r2SCAN gives chalcopyrite AlCuSe2 a (∂Eg/∂T)_V at 300 K of -0.20 meV/K, a zero-point vibrational correction to the bandgap without lattice expansion of -54 meV and an explicit electron-phonon contribution to the Eg shift at 300 K (zero-point plus thermal) of -90 meV. r2SCAN gives LaVO4 in P4/nbm a slope of Eg(T) at T = 300 K of -0.85 meV/K, a zero-point renormalisation (ZPR) of Eg of -498 meV, a vibrational correction to the energy gap at 300 K including zero-point motion of -643 meV, a ΔEg (0 K → 300 K) of -145 meV and an average ion-clamped dielectric constant of 4.60. r2SCAN predicts that ilmenite SnZnO3 has a (∂Eg/∂T)_V at 300 K of -0.57 meV/K, a zero-point vibrational correction to the bandgap without lattice expansion of -383 meV and an explicit electron-phonon contribution to the Eg shift at 300 K (zero-point plus thermal) of -474 meV. r2SCAN gives CuPt-ordered InAs0.5P0.5 a lattice dilation term of the bandgap temperature coefficient at 300 K of -0.07 meV/K, an implicit (lattice dilation) part of the zero-point bandgap correction of -20 meV and a thermal expansion contribution to the band gap renormalization at 300 K (including zero-point expansion) of -28 meV. r2SCAN predicts that tetragonal ordered AlSb0.5As0.5 in P-4m2 has a lattice dilation term of the bandgap temperature coefficient at 300 K of 0.00 meV/K, an implicit (lattice dilation) part of the zero-point bandgap correction of 0.00 meV and a thermal expansion contribution to the band gap renormalization at 300 K (including zero-point expansion) of -1 meV. r2SCAN predicts that zircon-type LuVO4 in I41/amd has a (∂Eg/∂T)_V at 300 K of -0.69 meV/K, a zero-point vibrational correction to the bandgap without lattice expansion of -463 meV and an explicit electron-phonon contribution to the Eg shift at 300 K (zero-point plus thermal) of -585 meV. r2SCAN gives Sr6GaN5 in P63/mcm a (∂Eg/∂T)_V at 300 K of -0.37 meV/K, a zero-point vibrational correction to the bandgap without lattice expansion of -185 meV and an explicit electron-phonon contribution to the Eg shift at 300 K (zero-point plus thermal) of -248 meV. r2SCAN predicts that triclinic ordered GeSe0.25S0.75 in P-1 has a (∂Eg/∂T)_V at 300 K of -0.24 meV/K, a zero-point vibrational correction to the bandgap without lattice expansion of -66 meV and an explicit electron-phonon contribution to the Eg shift at 300 K (zero-point plus thermal) of -110 meV. r2SCAN predicts that cubic ordered AlSb0.25As0.75 in P-43m has a slope of Eg(T) at T = 300 K of -0.34 meV/K, a zero-point renormalisation (ZPR) of Eg of -64 meV, a vibrational correction to the energy gap at 300 K including zero-point motion of -134 meV, a ΔEg (0 K → 300 K) of -70 meV and an average ion-clamped dielectric constant of 8.80. r2SCAN predicts that chalcopyrite MgSnAs2 in I-42d has a slope of Eg(T) at T = 300 K of -0.41 meV/K, a zero-point renormalisation (ZPR) of Eg of -61 meV, a vibrational correction to the energy gap at 300 K including zero-point motion of -147 meV, a ΔEg (0 K → 300 K) of -86 meV and an average ion-clamped dielectric constant of 9.60. r2SCAN gives Cd3ZnS4 in P-43m a slope of Eg(T) at T = 300 K of -0.40 meV/K, a zero-point renormalisation (ZPR) of Eg of -103 meV, a vibrational correction to the energy gap at 300 K including zero-point motion of -181 meV, a ΔEg (0 K → 300 K) of -78 meV and an average ion-clamped dielectric constant of 5.50. r2SCAN gives hexagonal perovskite Ta4Ba5O15 a lattice dilation term of the bandgap temperature coefficient at 300 K of 0.00 meV/K, an implicit (lattice dilation) part of the zero-point bandgap correction of 2 meV and a thermal expansion contribution to the band gap renormalization at 300 K (including zero-point expansion) of 5 meV.